chalcopyrite cadmium silicon diarsenide was studied in HSE12, where its directionally averaged hole effective mass (harmonic mean) equals 0.197 m_e.
Within MS0, Tl2SnCd2Te4 in C2/m is found to have a directionally averaged hole effective mass (harmonic mean) of 0.294 m_e.
Pb3AsO4F3 in P1 was studied in vdW-DF-C09 (remark: doubtful), where its directionally averaged hole effective mass (harmonic mean) equals 1.612 m_e.
C<sub>7</sub>H<sub>3</sub>F<sub>2</sub>As in P2<sub>1</sub>/m, monoclinic was studied in LDA, where its directionally averaged hole effective mass (harmonic mean) equals 3.086 m_e.
Pb<sub>4</sub>H<sub>8</sub>N<sub>2</sub>S<sub>2</sub> in C2/c, monoclinic (lattice parameters set to Sn<sub>4</sub>H<sub>8</sub>N<sub>2</sub>S<sub>2</sub> values) was studied in r2SCAN+rVV10, where its directionally averaged hole effective mass (harmonic mean) equals 0.809 m_e.
Pb<sub>3</sub>Hf<sub>2</sub>S<sub>7</sub> in I4/mmm, tetragonal was studied in LAK, where its directionally averaged hole effective mass (harmonic mean) equals 0.933 m_e.
Within PBEsol, Ca<sub>3</sub>PbF<sub>8</sub> in Pm-3m, cubic is found to have a directionally averaged hole effective mass (harmonic mean) of 2.216 m_e, a G<sub>VRH</sub> of 34.80 GPa, an isotropic Young's modulus in the Voigt–Reuss–Hill (VRH) scheme of 91.58 GPa, a highest Γ-point phonon frequency of the simulation cell of 389.6 cm-1, a mixing enthalpy with respect to Fm-3m CaF<sub>2</sub> and Fm-3m PbF<sub>2</sub> of 17.96 meV atom⁻¹ and a Poisson's ratio (Voigt–Reuss–Hill average) of 0.316.
Within PBEsol, CuC<sub>4</sub>N<sub>6</sub> in P4<sub>2</sub>/mnm, tetragonal is found to have a directionally averaged hole effective mass (harmonic mean) of 2.159 m_e, a C<sub>11</sub> of 8.83 GPa, a C<sub>12</sub> of 10.18 GPa, a C<sub>13</sub> of 23.05 GPa, a C<sub>33</sub> of 161.7 GPa and a C<sub>44</sub> of 4.35 GPa.
Within PBEsol, NaLiCdSnS<sub>3</sub>Se in P1, triclinic (remark: doubtful) is found to have a directionally averaged hole effective mass (harmonic mean) of 1.823 m_e.
Al<sub>5</sub>GaSb<sub>5</sub>As in P1, triclinic was studied in r²SCAN, where its directionally averaged hole effective mass (harmonic mean) equals 0.209 m_e.
Within r²SCAN, Ag<sub>3</sub>NbS<sub>4</sub> in P-43m, cubic is found to have a directionally averaged hole effective mass (harmonic mean) of 0.772 m_e.
Within optPBE-vdW, C<sub>2</sub>N<sub>2</sub>S<sub>3</sub> in Pnma, orthorhombic (remark: doubtful) is found to have a directionally averaged hole effective mass (harmonic mean) of 2.796 m_e.
Within PBEsol, MgCd<sub>3</sub>S<sub>3</sub>Se in Cm, monoclinic is found to have a directionally averaged hole effective mass (harmonic mean) of 0.333 m_e, a G<sub>VRH</sub> of 16.91 GPa, an isotropic Young's modulus in the Voigt–Reuss–Hill (VRH) scheme of 46.20 GPa, a Poisson's ratio (Voigt–Reuss–Hill average) of 0.366, a polycrystalline longitudinal elastic wave velocity v<sub>l</sub> of 4.232 km/s and an isotropic aggregate V<sub>S</sub> of 1.947 km/s.
Zn<sub>3</sub>CdS<sub>2</sub>Se<sub>2</sub> in Cm, monoclinic was studied in PBEsol, where its directionally averaged hole effective mass (harmonic mean) equals 0.313 m_e, its G<sub>VRH</sub> equals 25.65 GPa, its isotropic Young's modulus in the Voigt–Reuss–Hill (VRH) scheme equals 68.18 GPa, its highest Γ-point phonon frequency of the simulation cell equals 308.0 cm-1, its mixing enthalpy with respect to Cm Cd<sub>2</sub>SSe and Cm Zn<sub>2</sub>SSe equals 8.594 meV atom⁻¹ and its Poisson's ratio (Voigt–Reuss–Hill average) equals 0.329.
Within PBEsol, HfTi<sub>7</sub>O<sub>16</sub> in P1, triclinic (+2% [001] uniaxial strain) is found to have a directionally averaged hole effective mass (harmonic mean) of 1.498 m_e, a strain energy of 2.168 meV atom⁻¹ and an axial stress under uniaxial loading (tensile positive) of 3.407 GPa.
MgIn2Cl4 in C2/m was studied in LDA, where its directionally averaged hole effective mass (harmonic mean) equals 1.200 m_e.
Within LDA, CdGaAsS in R3m, rhombohedral is found to have a directionally averaged hole effective mass (harmonic mean) of 0.099 m_e, a G<sub>VRH</sub> of 30.21 GPa, an isotropic Young's modulus in the Voigt–Reuss–Hill (VRH) scheme of 79.57 GPa, a C<sub>11</sub> of 118.7 GPa and a C<sub>12</sub> of 49.99 GPa.
CdSn<sub>2</sub>I<sub>6</sub> in C2/m, monoclinic was studied in LDA, where its directionally averaged hole effective mass (harmonic mean) equals 0.706 m_e.
Within rev-vdW-DF2, chalcopyrite lithium selenogallate is found to have a directionally averaged hole effective mass (harmonic mean) of 0.428 m_e.
RbYIn<sub>2</sub>I<sub>6</sub> in R3, rhombohedral was studied in PBEsol, where its directionally averaged hole effective mass (harmonic mean) equals 0.660 m_e, its G<sub>VRH</sub> equals 2.09 GPa, its isotropic Young's modulus in the Voigt–Reuss–Hill (VRH) scheme equals 5.92 GPa, its C<sub>11</sub> equals 16.11 GPa and its C<sub>12</sub> equals 13.87 GPa.
Within MS0, HfO<sub>3</sub> in Cmcm, orthorhombic (biaxially strained by +0.5% in the (010) plane) (remark: doubtful) is found to have a directionally averaged hole effective mass (harmonic mean) of 3.503 m_e.
Sc<sub>3</sub>InGaN<sub>5</sub> in Imm2, orthorhombic was studied in TASK (remark: doubtful), where its directionally averaged hole effective mass (harmonic mean) equals 0.477 m_e.
CsLiZrF<sub>6</sub> in P312, trigonal (biaxially strained by -1.5% in the (0001) plane) was studied in revTPSS, where its directionally averaged hole effective mass (harmonic mean) equals 2.503 m_e.
Within r²SCAN, Sn<sub>2</sub>Pb<sub>2</sub>SSe<sub>3</sub> in P3m1, trigonal (at 4.5 GPa) is found to have a directionally averaged hole effective mass (harmonic mean) of 0.169 m_e.